According to DFT (PBEsol), Mn3BiO8 in R-3m (remark: another spin order may be lower) has a total spin moment of 8.00 μB/formula unit.